DFT results

formula & symmetry & method & result \\
\hline
W6Ni6C & Fd-3m, No. 227 & DFT-r2SCAN & W 5d orbital occupancy per atom 5.0; W 5d-band center vs. EF (occupied states) -3.16 eV; Ni 3d orbital occupancy per atom 8.8; Ni 3d-band center vs. EF (occupied states) -2.46 eV; C 2p orbital occupancy per atom 3.3; C 2p-band center vs. EF (occupied states) -5.30 eV \\
BaPuBr6 & R-3 & r2SCAN+U & Ba 5p orbital occupancy per atom 6.0; centroid of the occupied Ba 5p PDOS (E_VBM = 0) -11.48 eV; Pu 6d orbital occupancy per atom 2.3; Pu 5f orbital occupancy per atom 4.9; centroid of the occupied Pu 5f PDOS (E_VBM = 0) -1.71 eV; Br 4p orbital occupancy per atom 5.4 \\
BaTeF6 & Fdd2, No. 43 & DFT-r2SCAN & F 2p orbital occupancy per atom 5.7; centroid of the occupied F 2p PDOS (E_VBM = 0) -2.56 eV \\
C4H4CuO6 & P2_12_12, No. 18 & r2SCAN+rVV10 & Cu 3d orbital occupancy per atom 9.2; centroid of the occupied Cu 3d PDOS (E_VBM = 0) -2.15 eV; H 1s orbital occupancy per atom 0.5; centroid of the occupied H 1s PDOS (E_VBM = 0) -6.61 eV; C 2p orbital occupancy per atom 2.0; centroid of the occupied C 2p PDOS (E_VBM = 0) -6.44 eV \\
La4RuIr2 & C2/m, No. 12 & DFT-r2SCAN & La 5d orbital occupancy per atom 2.2; La 5d-band center vs. EF (occupied states) -2.23 eV; La 4f orbital occupancy per atom 0.2; La 4f-band center vs. EF (occupied states) -1.86 eV; Ru 4d orbital occupancy per atom 7.4; Ru 4d-band center vs. EF (occupied states) -1.90 eV \\
MgHfRuIr & F-43m, No. 216 & DFT-r2SCAN & Hf 5d orbital occupancy per atom 3.0; Hf 5d-band center vs. EF (occupied states) -2.71 eV; Ru 4d orbital occupancy per atom 7.7; Ru 4d-band center vs. EF (occupied states) -1.75 eV; Ir 5d orbital occupancy per atom 8.2; Ir 5d-band center vs. EF (occupied states) -2.67 eV \\
YScRuPt & F-43m, No. 216 & DFT-r2SCAN & Y 4d orbital occupancy per atom 2.2; Y 4d-band center vs. EF (occupied states) -2.87 eV; Sc 3d orbital occupancy per atom 1.7; Sc 3d-band center vs. EF (occupied states) -2.43 eV; Ru 4d orbital occupancy per atom 7.6; Ru 4d-band center vs. EF (occupied states) -1.89 eV \\
potassium cadmium trichloride & Pnma, No. 62 & r2SCAN+rVV10 & K 3p orbital occupancy per atom 6.0; centroid of the occupied K 3p PDOS (E_VBM = 0) -11.21 eV; Cd 4d orbital occupancy per atom 10; centroid of the occupied Cd 4d PDOS (E_VBM = 0) -6.45 eV; Cl 3p orbital occupancy per atom 5.7; centroid of the occupied Cl 3p PDOS (E_VBM = 0) -1.25 eV \\
In3Ga4Sn4 & Amm2, No. 38 & DFT-r2SCAN & In 5s orbital occupancy per atom 1.3; In 5s-band center vs. EF (occupied states) -4.59 eV; In 5p orbital occupancy per atom 1.7; In 5p-band center vs. EF (occupied states) -4.07 eV; Ga 4s orbital occupancy per atom 1.3; Ga 4s-band center vs. EF (occupied states) -5.46 eV \\
C6H24Br2N4O2 & P21/c & r2SCAN+rVV10 & C 2p orbital occupancy per atom 2.9; centroid of the occupied C 2p PDOS (E_VBM = 0) -5.14 eV; H 1s orbital occupancy per atom 0.6; centroid of the occupied H 1s PDOS (E_VBM = 0) -5.86 eV; O 2p orbital occupancy per atom 5.0; centroid of the occupied O 2p PDOS (E_VBM = 0) -3.83 eV \\
Ra2CdB6O12 & R-3 & DFT-r2SCAN & Cd 4d orbital occupancy per atom 10; centroid of the occupied Cd 4d PDOS (E_VBM = 0) -5.59 eV; B 2p orbital occupancy per atom 1.1; centroid of the occupied B 2p PDOS (E_VBM = 0) -5.00 eV; O 2p orbital occupancy per atom 5.0; centroid of the occupied O 2p PDOS (E_VBM = 0) -2.97 eV \\
C18H15Br2NO2 & Pc, No. 7 & r2SCAN+rVV10 & C 2p orbital occupancy per atom 2.7; centroid of the occupied C 2p PDOS (E_VBM = 0) -5.40 eV; H 1s orbital occupancy per atom 0.7; centroid of the occupied H 1s PDOS (E_VBM = 0) -6.07 eV; O 2p orbital occupancy per atom 4.5; centroid of the occupied O 2p PDOS (E_VBM = 0) -4.41 eV \\